Crystal, Symmetry, Method, Elastic constant C44 [GPa], Elastic constant C55 [GPa], Elastic constant C66 [GPa], Elastic constant C14 [GPa], Elastic constant C15 [GPa], Elastic constant C16 [GPa]
C10H12O3N2, P1, r²SCAN+rVV10, 7.9, 5.3, 11.0, 1.6, -1.6, 6.5